{"compound": "Zn2MgO3", "space_group": "Imm2, No. 44", "method": "rigid-ion Morse (force field)", "cell volume [Å³]": 141.7, "number of formula units Z": 2, "volume per atom [Å³]": 11.81}